WC run on c-BN finished: calculated band gap = 4.35 eV; vs experiment: band gap 6.4 eV (zincblende, 300 K)
DFT-HSE06 run on tetragonal Ca4SbAsO in #107 finished: calculated band gap = 1.82 eV